DFT results

## a-Sn-Ga-Zn-O (cation ratio Sn:Ga:Zn = 42:38:20)
r2SCAN+rVV10 results
remark: a learned potential made the glass
vibrational entropy at 300 K: 2.39 k_B per atom
phonon zero-point energy: 68.1 meV/atom

## a-La-Zr-Al-Hf-O (cation ratio La:Zr:Al:Hf = 30:29:24:17)
r2SCAN+rVV10 results
remark: a learned potential made the glass
vibrational entropy at 300 K: 2.42 k_B per atom
phonon zero-point energy: 67.7 meV/atom

## a-ITO (In:Sn = 75:25)
r2SCAN+rVV10 results
remark: a learned potential made the glass
vibrational entropy at 300 K: 2.63 k_B per atom
phonon zero-point energy: 62.2 meV/atom

## a-Ti-La-Si-Hf-O (cation ratio Ti:La:Si:Hf = 44:22:20:14)
r2SCAN+rVV10 results
remark: a learned potential made the glass
vibrational entropy at 300 K: 2.25 k_B per atom
phonon zero-point energy: 75.6 meV/atom

## a-Hf$_{34.4}$Al$_{2.6}$O$_{43.5}$N$_{19.5}$
r2SCAN+rVV10 results
remark: a learned potential made the glass
vibrational entropy at 300 K: 2.43 k_B per atom
phonon zero-point energy: 69.0 meV/atom

## a-Ta-Hf-Y-O (cation ratio Ta:Hf:Y = 68:18:14)
r2SCAN+rVV10 results
remark: a learned potential made the glass
vibrational entropy at 300 K: 2.48 k_B per atom
phonon zero-point energy: 69.9 meV/atom

## amorphous Co62P25B13
r²SCAN results
remark: a learned potential made the glass
vibrational entropy at 300 K: 2.84 k_B per atom
phonon zero-point energy: 51.7 meV/atom

## amorphous tin-germanium-antimony-selenium (13 at.% Sn, 18 at.% Ge, 6 at.% Sb and 63 at.% Se)
r2SCAN+rVV10 results
remark: a learned potential made the glass
vibrational entropy at 300 K: 5.04 k_B per atom
phonon zero-point energy: 25.5 meV/atom